wurtzite SiGe in P6₃mc; hybrid DFT (HSE06) (remark: doubtful: it includes the strain energy of another functional's geometry); E − E_ZB 13.49 meV/atom